Computed values

At the r2SCAN+rVV10 with HSE06 band edges level, a Mg dopant on an In site in In2Te3 (I4_1md, #109) (remark: further charges may be stable) shows a no-phonon line energy for electron trapping by the defect in charge state 0 of 1.60 eV, a Franck–Condon shift for electron capture at charge 0 of 0.18 eV, an average phonon energy ⟨ħω⟩ for electron trapping at a defect of charge 0 of 23 meV, a HR factor S, lower limit (e⁻ capture, charge state 0) of 7.6, a classical electron capture barrier for charge state 0 of 2.85 eV and a vertical emission energy for radiative electron capture by the 0 state of 1.43 eV.

According to DD-RSH-CAM, a Sc dopant on a C site in 4H-SiC (P6_3mc, #186) (site 2b at 1/3 2/3 0.44) (remark: further charges may be stable) has a zero-phonon line for hole capture in charge state -1 of 3.05 eV, a relaxation energy E_rel (hole capture, initial charge -1) of 0.43 eV, an average phonon energy ⟨ħω⟩ for hole trapping at a defect of charge -1 of 48 meV, a lower bound to the Huang-Rhys S factor for hole capture at a centre in charge state -1 of 9.1, a classical energy barrier for hole capture by multiphonon emission at charge -1 of 3.96 eV and a luminescence peak if a centre of charge -1 captures a hole radiatively of 2.62 eV.